Calculated properties

trigonal TlCdCrCl6 (space group P312) / EV93 (remark: another spin order may be lower) / magnetic moment: 3.00 μB per formula unit
tetragonal Cs2Gd5Au2As5 (space group I4/mmm) / r2SCAN (remark: the magnetic order is undecided) / magnetic moment: 0.00 μB per formula unit
NiZr6Br15 (space group Im-3m) / r2SCAN+rVV10 / magnetic moment: 1.00 μB per formula unit
tetragonal Mn2FeGe5 (space group P-4n2) / r2SCAN / magnetic moment: 0.00 μB per formula unit
rhombohedral magnesium triflate (MgC2S2O6F6) (space group R-3) / r2SCAN+rVV10 / magnetic moment: 0.00 μB per formula unit
ZrTiO2 (space group P-6) / r2SCAN / magnetic moment: 0.00 μB per formula unit
Mn3Cl8 (space group C2/m) / r2SCAN+rVV10 / magnetic moment: 0.00 μB per formula unit
cubic erbium stannate (Er2Sn2O7) (space group Fd-3m) / r2SCAN+rVV10 (remark: 4f moments left out) / magnetic moment: 0.00 μB per formula unit
hexagonal MnPd5 (space group P-62m) / TM (remark: not the ground state) / magnetic moment: 5.41 μB per formula unit
cubic TaW (space group Pm-3m) / r2SCAN / magnetic moment: 0.00 μB per formula unit
orthorhombic CsRhPbSn3 (space group Fmm2) / PBE / magnetic moment: 0.00 μB per formula unit
monoclinic Cs7V2I7Br4 (space group C2/m) / r2SCAN+U / magnetic moment: 0.00 μB per formula unit
monoclinic NaAg11V12F72 (space group C2/m) / r2SCAN / magnetic moment: 0.00 μB per formula unit
monoclinic Ti5FeSn2O (space group Cm) / HSE06 (remark: another spin order may be lower) / magnetic moment: 3.49 μB per formula unit
cubic KMn7Pt24 (space group Pm-3m) / r2SCAN / magnetic moment: 32.09 μB per formula unit
hexagonal Co2AgTi (space group P-6m2) / SCAN (remark: another spin order may be lower) / magnetic moment: 2.72 μB per formula unit
NbCo4Zn4 (space group I4/mmm) / r2SCAN / magnetic moment: 0.00 μB per formula unit
Heusler Co2FeSi / LDA / magnetic moment: 4.96 μB per formula unit
orthorhombic magnesium germanium nitride / r2SCAN / magnetic moment: 0.00 μB per formula unit
hexagonal ScHf2N3 (space group P63/mmc) / r2SCAN / magnetic moment: 0.00 μB per formula unit
rhombohedral LiRuC2O6 (space group R-3) / r2SCAN (remark: another spin order may be lower) / magnetic moment: 1.0 μB per formula unit
monoclinic K2TiCl4 (space group C2/c) / r2SCAN+U (remark: the magnetic order is undecided) / magnetic moment: 0.00 μB per formula unit
hexagonal La3Rh9SiB5 (space group P-6m2) / r2SCAN / magnetic moment: 0.00 μB per formula unit
Mn2CrF6 (space group P21/c) / r2SCAN+U / magnetic moment: 0.00 μB per formula unit